| compound | space group | system | functional | remark | result |
|---|---|---|---|---|---|
| tetragonal VTl2F4 | I4/mmm, tetragonal | +2.4% biaxial strain in the (001) plane | r²SCAN | - | magnetic moment 0.43 μB/atom |
| monoclinic As2SeS2 | P21/c, monoclinic | - | r2SCAN+SOC | The undoped crystal's own electrons and holes change the coefficient by 10 μV/K or more up to 10¹⁸ per cm³ at 900 K, and the second set's often at heavier doping and lower temperature too. Those values hang on the gap, and on giving electrons and holes the same relaxation time. r2SCAN usually makes a gap too narrow. HSE06 gives these bands a gap of 1.80 eV | Seebeck coefficient α (undoped, direction of maximum σ, T = 600 K) -697 uV/K; Seebeck coefficient α (undoped, direction of maximum σ, T = 900 K) -514 uV/K |